DFT results

At the SevenNet-0 (machine-learned potential) level, Sr2BiSbO6 (R-3) shows a lowest zone-centre optic mode frequency (negative when imaginary) of 78.41 cm⁻¹.

At the DFT-r2SCAN level, PtAuZn6 (R-3m) shows a resistivity × MFP, worst axis of 10.2 ×10⁻¹⁶ Ω m².

According to DFT-HSE06, Ga4 O8 Ti1 (C2/m) has an ε_∞ of 3.83, a n of 1.96, a birefringence of 0.133, a sub-gap reflectivity R of 0.105 and an electronic polarizability α_e of 16.8 Å³ per formula unit.

According to vdW-DF2, Cs2AgF4 (Cmce) has an enthalpy of formation of -2.38 eV atom⁻¹.

At the r2SCAN with HSE06 band edges level, oxygen-site nitrogen in barium indium niobate (Fm-3m) (growth conditions most conducive to defect formation) (remark: further charges may be stable) shows a charge-state +2 formation energy (E_F at the VB maximum) of -0.25 eV, a charge-state 0 formation energy (E_F at the VB maximum) of 2.75 eV and a charge-state -1 formation energy (E_F at the VB maximum) of 4.56 eV.

At the r2SCAN shifted to the HSE06 gap + SOC level, Bi1 I6 K1 Mg1 (P312) shows a RI (long-wavelength limit) of 2.25, an ε_∞ of 5.06, a n(589 nm) of 2.58, a zero-frequency electronic birefringence Δn(0) of 0.084, a birefringence Δn at 589 nm of 0.167 and a direct absorption onset at α = 1 μm⁻¹ of 2.40 eV.

At the vdW-DF2 level, La3 Sb5 Zr1 (P6₃/mcm) shows a density of states N(E) averaged over approximately E_F ± 0.4 eV of 0.350 states/eV per atom.

At the DFT-r2SCAN level, Pt3Au2Ga2 (R-3m) (remark: metallic, and in good metals electrons carry most of the heat) shows a Pugh's ductility index (B/G) of 6.48, a speed of sound (longitudinal) of 3.50 km/s, a transverse sound velocity of 1.25 km/s, a mean sound velocity v_m of 1.42 km/s, a θ_Debye of 166 K and a κ_ph,min of 0.51 W/m-K.

At the DFT-r2SCAN level, Ag1 Hg1 P1 S4(10-1) surface (Pc) (outermost layer S, subsurface AgHgP, from the bulk band edges) shows a conduction band minimum below the vacuum level of 4.62 eV.

At the r2SCAN+U level, Ba1 Er2 Ni1 O5 (Immm) shows an electron density-of-states effective mass of 0.75 m_e, a conduction-band effective DOS at 300 K of 1.6e+19 cm⁻³, a ΔE to next CB (same spin) of 0.76 eV, a valence-band hole effective mass of 1.6 m_e, a valence band DOS mass of 2.7 m_e and a N_v at 300 K of 1.1e+20 cm⁻³.

According to SCAN, Co2 Ga1 Ge2 (P-3m1) has a density of states N(E) averaged over approximately E_F ± 0.2 eV of 0.321 states/eV per atom.

At the r2SCAN+U+rVV10 level, Cl6 In1 Ni1 Tl1 (P312) shows a Cl quadrupolar coupling constant C_Q (absolute value) of 22.0 MHz and a max. NQR freq. (Cl) of 11.5 MHz.

According to DFT-r2SCAN, Cu1 Ni3 P4 Y2 (P-4m2) has an abs. cross section per particle volume (small sphere in water, 400–700 nm) of 15 μm²/μm³ and an abs. cross section per particle volume (small sphere in water, 700–1350 nm) of 6.8 μm²/μm³.

According to DFT-r2SCAN, Ca1 Cu2 Y1 (Fm-3m) has a shortest Ca–Cu bond length of 3.01 Å and a shortest Y–Cu bond length of 3.01 Å.

According to DFT-r2SCAN, Ag2 Ga2 Mg1 (R-3m) has an ω_p of 7.60 eV, a √⟨v_F²⟩ of 12.1 ×10⁵ m/s, a ρ_0λ product of 10.5 ×10⁻¹⁶ Ω m², an ω_p,min of 7.10 eV, a maximum Drude plasma frequency of 8.51 eV and a resistivity–mean free path product along the best axis of 8.62 ×10⁻¹⁶ Ω m².

At the DFT-r2SCAN level, DyReB4 (Pbam) shows a N(E_F) of 0.25 per eV per atom.